Calculated properties

When B<sub>4</sub>TeSe<sub>3</sub>S<sub>4</sub> (P1) is calculated with DFT (LDA), the unit cell volume (12 atoms) is 257.7 Å³.
When NbFeGe (P-62m) is calculated with DFT-r2SCAN, the unit cell volume is 131.8 Å³, the number of atoms in the cell is 9 and the volume per atom is 14.65 Å³.
When S (sulfur) (P4<sub>2</sub>/mnm) is calculated with r²SCAN+D3(BJ), the volume of the unit cell is 92.44 Å³ and the number of atoms in the cell is 4.
We ran r²SCAN+rVV10 on In<sub>4</sub>Ba<sub>5</sub>Sb<sub>6</sub> (Pmmn) and found that its volume of the conventional unit cell (Z = 4) is 2199 Å³ and its volume per atom is 36.65 Å³.